DFT results

With r²SCAN+rVV10 with independent particles and HSE06's gap, at long wavelengths, we obtain for BaNa2Nb4O8 (P6_3/mmc, hexagonal) a long-wave birefringence by independent particles of 0.763 and a long-wave refractive index by independent particles of 2.75.
Calculations on InGa3Te3Se (P3m1) (+0.75% biaxial strain in the (0001) plane) with r²SCAN+D3(BJ) yield a lowest optical phonon at the zone centre (negative if imaginary) of 16.52 cm⁻¹.
With r2SCAN, we obtain for MoPt2 (Immm, orthorhombic) (+1.6% biaxial strain parallel to (100)) a lowest optical phonon at the zone centre (negative if imaginary) of 101.3 cm⁻¹.
With SevenNet-l3i5+D3(BJ) (machine-learned potential), we obtain for a sheet of Cl2PtS2 (C2/m, monoclinic) (4-layer) a cleavage energy of 0.24 J/m².